Task: estimate the r²SCAN result for ScAgGa4 (Immm).
Answer: ε_2^inter(0.5 eV) 57, ε_2^inter(0.75 eV) 57, ε_2^inter(1 eV) 39, ε_2^inter(1.25 eV) 41, ε_2^inter(1.5 eV) 37 and ε_2^inter(2 eV) 28

Task: estimate the r2SCAN+U result for a neutral P vacancy in CrP2O7 (P21) (site 2a at 0.39 0.32 0.0, P-rich).
Answer: unrelaxed defect formation energy 14.37 eV and change in total magnetization -1 Bohr magnetons

Task: estimate the r²SCAN result for the (041) surface of Ca2Pd4Ge3 (Cmce).
Answer: E_surf 1.0 J m⁻²

Task: estimate the r²SCAN result for As on O's site in amorphous LaAlO3 (mean over sites, Fermi level at the valence band's top, against black As and O2 molecules) (remark: the same calculation in HSE06 failed its lab check; a learned potential made the glass).
Answer: defect formation enthalpy in charge state +1 3.57 eV, defect formation enthalpy in charge state 0 5.96 eV and defect formation enthalpy in charge state -1 8.10 eV

Q: What does r2SCAN shifted to the HSE06 gap give for AcNpO₆Y (P-31c)?
A: The optical absorption edge at 1 μm⁻¹ (direct transitions only) is 4.01 eV, the theoretical absorption edge offset above E_g is 0.06 eV, the optical absorption edge at 10 μm⁻¹ (direct transitions only) is 4.97 eV, the 589 nm absorption coefficient due to k-conserving transitions is 0.00 per μm and the maximum theoretical PV efficiency for a 0.5-micrometer-thick absorber (direct absorption only) is 0.0 %.

Q: What does r2SCAN+rVV10 give for Br₄Pd₄Te₃ (P-1)?
A: The energy above hull (E_hull) is 0.0 meV per atom, the cohesive energy per atom is 3.26 eV atom⁻¹, the crystal density is 6.33 g/cm3 and the ΔE_f with SOC is -0.417 eV atom⁻¹.

Q: What does r2SCAN+U give for BaF₅Mo (C2/c)?
A: The energy above hull (E_hull) is 45 meV per atom and the crystal density is 3.98 g/cm3.

Q: What does r2SCAN+rVV10 give for S₃SbTi (Pnma)?
A: The magnetic moment is 0.2 μB per atom.